GeW2Se4S in P3m1 / DFT (r2SCAN) / cell volume V (8 atoms) 179.7 Å³
CdPb2SeTe2 in P3m1 / DFT (PBE) / cell volume V (6 atoms) 247.0 Å³
V3NiIr2Ga2Al in Amm2 / DFT (r2SCAN) / cell volume V (18 atoms) 244.6 Å³
ZrRhSb in F-43m / r2SCAN+rVV10 / cell volume V 247.3 Å³ / number of formula units Z 4
Ca7GaLiMg15O24 in P3m1 / PBE0 / cell volume V 506.9 Å³ / number of atoms in the cell 48
AlAsGaN in P3m1 / DFT (PBEsol) / cell volume V 65.95 Å³ / number of atoms in the cell 4 / volume per atom 16.49 Å³
CoRhSb2Zr2 in Pm / DFT (r2SCAN) / cell volume V (24 atoms) 473.5 Å³
Ir3Ni in I4/mmm / DFT (r2SCAN) / cell volume V 107.4 Å³ / number of formula units Z 2 / volume per atom 13.42 Å³
N2PdTi in P63/mmc / SevenNet-l3i5 (machine-learned potential) (remark: doubtful: it relaxed to a cell whose proportions differ from the given one's by over 8%) / cell volume V (Z = 2) 84.73 Å³
Co2CuPd2 in I4mm / DFT (r2SCAN) / cell volume V (10 atoms) 127.0 Å³
CuTaO3 in R-3 / r2SCAN+U / cell volume V (hexagonal axes) 352.2 Å³ / number of formula units Z 6
CN2Nb2Ta in P-6m2 / DFT (r2SCAN) / cell volume V (Z = 1) 66.22 Å³
KMoO6Os in P-31c / DFT (r2SCAN) / cell volume V (Z = 2) 278.1 Å³
GaSc3 in Pm-3m / rMS-RPBEl / cell volume V 86.62 Å³ / number of formula units Z 1 / volume per atom 21.66 Å³
O4SeSi in C2/m / r2SCAN+rVV10 / cell volume V 351.1 Å³ / number of atoms in the cell 24
CaInAlGe2 in P3m1 / WC / cell volume V 114.9 Å³ / number of atoms in the cell 5